- Sc2HfN3 (P-3m1): the Boltzmann equation for a metal (r2SCAN, scaled by Ziman's formula, with PBEsol's spin-orbit correction) phonon-limited resistivity at 77 K by Ziman's formula in r2SCAN, with any correction for spin-orbit coupling 0.77 μΩ cm